Computed values

Within DFT-r2SCAN, ScAuGe [F-43m] is found to have a unit cell volume of 242.3 Å³ and a number of atoms in the cell of 12.

BCTa$_{4}$ [P4/mbm] was studied in DFT-HSE06, where its volume of the unit cell (24 atoms) equals 317.0 Å³.

Within DFT-r2SCAN, BrCdHgS [Cmmm] is found to have a cell volume of 888.0 Å³ and a number of atoms in the cell of 32.

Cd$_{8}$EuHg$_{23}$S$_{32}$ [P$\bar{4}$2m] was studied in r²SCAN+rVV10, where its conventional cell volume equals 1645 Å³ and its number of atoms in the cell equals 64.

Within r²SCAN+rVV10, Cs5PtAs2 [P63/mmc] is found to have a unit cell volume of 647.7 Å³, a number of formula units Z of 2 and a volume per atom of 40.48 Å³.

antiperovskite InNSc$_{3}$ was studied in WC, where its cell volume equals 86.08 Å³ and its number of atoms in the cell equals 5.

Within optB88-vdW, ScNbAs2Cl2 [P-6m2] is found to have a unit cell volume (6 atoms) of 127.6 Å³.

CuNb$_{3}$Se$_{6}$ [P6$_{3}$22] was studied in r²SCAN+rVV10, where its unit-cell volume (20 atoms) equals 412.8 Å³.

glaserite-type K$_{3}$Mo$_{2}$NaO$_{8}$ [P$\bar{3}$m1] was studied in MACE-MPA-0 (machine-learned potential), where its unit cell volume equals 258.8 Å³ and its number of atoms in the cell equals 14.

Ge$_{2}$S$_{2}$Sb$_{2}$Te$_{3}$ [Cm] was studied in SevenNet-0 (machine-learned potential), where its unit cell volume (18 atoms) equals 567.6 Å³.

CaRh$_{2}$Si$_{2}$Sr [P4mm] was studied in DFT-r2SCAN, where its unit cell volume (6 atoms) equals 133.7 Å³.

InAl2GaP3As [Pm] was studied in DFT-PBEsol, where its unit-cell volume equals 177.0 Å³ and its number of formula units Z equals 1.

Ge$_{3}$SbTe$_{5}$Tl [Cm] was studied in r²SCAN+rVV10, where its volume of the unit cell equals 593.6 Å³ and its number of atoms in the cell equals 20.

Ba2SeH2 [I4/mmm] was studied in PET-OMat-S+D3(BJ) (machine-learned potential), where its unit-cell volume (Z = 2) equals 238.9 Å³.

AuBi$_{2}$Ni [P$\bar{3}$m1] was studied in DFT-r2SCAN, where its cell volume V (Z = 1) equals 89.83 Å³.

FFe$_{3}$NiO$_{5}$ [P2] was studied in r²SCAN+U, where its unit cell volume (40 atoms) equals 410.8 Å³.

Mo$_{2}$NaO$_{15}$P$_{3}$RhTl [P2$_{1}$/m] was studied in r²SCANh, where its volume of the conventional unit cell (Z = 2) equals 598.9 Å³.

Within r²SCAN+rVV10, mercury(II) cyanamide (HgCN$_{2}$) [P2$_{1}$/c] is found to have a cell volume (Z = 4) of 240.3 Å³ and a volume per atom of 15.02 Å³.

Within r²SCAN+D4, Se$_{4}$W [Cm] is found to have a volume of the unit cell of 727.8 Å³ and a number of atoms in the cell of 30.

Within HSE12s, EuPtAl2 [Cmcm] is found to have a unit cell volume (Z = 4) of 350.0 Å³.

Within r²SCAN+U+rVV10, MnO$_{2}$Rb [P2$_{1}$/m] is found to have a unit cell volume of 122.8 Å³, a number of formula units Z of 2 and a volume per atom of 15.35 Å³.

Within DFT-r2SCAN, V2Rh5Ge [Pbam] is found to have a unit cell volume of 217.9 Å³ and a number of atoms in the cell of 16.

Within DFT-HSE06, Ba$_{2}$F$_{6}$OTi [Cc] is found to have a unit-cell volume (Z = 4) of 624.4 Å³ and a volume per atom of 15.61 Å³.

Al$_{3}$Mn$_{2}$Os [P4/mmm] was studied in SevenNet-0 (machine-learned potential), where its unit cell volume equals 80.96 Å³ and its number of formula units Z equals 1.